crystal & symmetry & functional & result \\
\hline
AlTa3Si5 & No. 5 & r2SCAN meta-GGA & conventional cell volume 264.8 Å³; number of formula units Z 2 \\
GeSb4S7 & P-3m1 & r²SCAN+rVV10 & conventional cell volume (Z = 1) 281.7 Å³ \\